hybrid DFT (HSE06) gives Sr4Fe3CrO8 (I4/mmm) an E_g (HSE06) of 0.93 eV.